Computed values

Calculations on the rock-salt PaAs(100)/monoclinic As2Te3(100) interface with r2SCAN+rVV10 (remark: this method failed a lab check: work of separation) yield a work of separation of 0.58 J m⁻².
Calculations on Sc2GaN3 (space group C2/m) with HSE06 hybrid DFT yield a theoretical smallest direct gap of 2.180 eV.
Calculations on PuOF2 (space group C2/c) with r2SCAN meta-GGA yield an E_above_hull of 86 meV atom⁻¹, a cohesion energy of 5.65 eV atom⁻¹, a crystallographic density D_x of 7.65 g/cm^3 and a SOC-corrected formation energy of -3.725 eV atom⁻¹.
With GGA-PBEsol, we obtain for TiWGe4 (space group F222) a ΔH_f of -0.2 eV atom⁻¹.
Calculations on MnInTiS3 (space group Cmcm) with r2SCAN meta-GGA yield a closest Mn–S contact distance of 2.33 Å, a closest Ti–S contact distance of 2.48 Å and a closest In–S contact distance of 2.93 Å.
With r2SCAN meta-GGA, we obtain for CuAlTeS (space group Cc) a vibrational Helmholtz free energy at 50 K of 37 meV atom⁻¹, a vibrational Helmholtz free energy at 100 K of 33 meV atom⁻¹, a vibrational Helmholtz free energy at 200 K of 14 meV atom⁻¹, a vibrational Helmholtz free energy at 298 K of -14 meV atom⁻¹, a vibrational Helmholtz free energy at 600 K of -143 meV atom⁻¹ and a vibrational Helmholtz free energy at 1000 K of -372 meV atom⁻¹.
Calculations on a vacancy on the aluminum sublattice in chalcopyrite In0.5Al0.5As (under the most favorable growth conditions for the defect) with r2SCAN+rVV10 with HSE06 band edges (remark: further charges may be stable) yield a defect formation enthalpy with the Fermi energy at midgap of 2.71 eV.
Calculations on Mg2Ag2Zn (space group C2/m) with r2SCAN meta-GGA yield a CIE 1976 lightness of 86, an a* of 0.00, a b* value of -6 and a chroma (C*_ab) of 6.